compound & space group & functional & shear modulus [GPa] & Young's modulus (Y) [GPa] & Poisson coefficient & ρ [g cm⁻³] & bulk modulus [GPa] & universal elastic anisotropy index \\
\hline
yttrium iron rhodium silicide (YFeRhSi2) & #119 & r²SCAN & 79.9 & 200 & 0.25 & 6.40 & 133 & 0.16 \\